Task: estimate the PET-MAD-S 1.6 (machine-learned potential) result for cubic plumbous fluoride.
Answer: volume of the conventional unit cell 208.4 Å³ and number of formula units Z 4

Task: estimate the WC result for PbCdS$_{2}$ (R$\bar{3}$m).
Answer: unit cell volume (hexagonal axes) 270.0 Å³ and number of atoms in the cell 12

Q: What does r2SCAN give for RbLiMg$_{3}$O$_{4}$ (Cm)?
A: The unit cell volume is 227.9 Å³, the number of formula units Z is 2 and the volume per atom is 12.66 Å³.

Q: What does PBEsol give for Zn$_{4}$SeTe$_{3}$ (R3m)?
A: The unit-cell volume (hexagonal axes) is 637.2 Å³, the number of formula units Z is 3 and the volume per atom is 26.55 Å³.

Q: What does revTPSS give for Sc$_{2}$WC$_{2}$N (P$\bar{3}$m1)?
A: The unit cell volume is 66.60 Å³ and the number of formula units Z is 1.

Q: What does PBEsol give for Ir$_{7}$NiSn$_{3}$Ge (Cm)?
A: The unit cell volume is 366.1 Å³ and the number of atoms in the cell is 24.

Task: estimate the r2SCAN result for Ca3EuN2H2 (Pm).
Answer: unit cell volume (Z = 1) 130.7 Å³

Task: estimate the PBE result for perovskite barium metastannate.
Answer: cell volume 73.13 Å³, number of formula units Z 1 and volume per atom 14.63 Å³

Task: estimate the rev-vdW-DF2 result for LiMgPtP (F-43m).
Answer: cell volume 230.4 Å³ and number of formula units Z 4

Q: What does PET-OMAD-S (machine-learned potential) give for tungstia (Pm$\bar{3}$m)?
A: The volume of the unit cell (4 atoms) is 55.12 Å³.

Task: estimate the PET-OMat-S+D3(BJ) (machine-learned potential) result for Ge3Sn2SiN8 (Pm).
Answer: unit cell volume 185.7 Å³ and number of formula units Z 1

Q: What does Stillinger-Weber (force field) give for CdZnS2 (P3m1)?
A: The cell volume is 354.3 Å³ and the number of atoms in the cell is 16.